Simulation summary

DFT (PBEsol) run on CdMg2O4Zn [#121], biaxially strained by +0.8% in the (001) plane finished: volume = 12.8 A^3/atom